[r2SCAN] GaBi3O6 (space group Cmc21, No. 36), (110) slab, terminated by O over Bi, O and Ga: mean in-plane tensile surface stress = 0.7 N/m
[r2SCAN] Al2Pt5Y (space group I4/mmm, No. 139), (103) slab, terminated by half a plane of Y over Pt: mean in-plane tensile surface stress = 2.5 N/m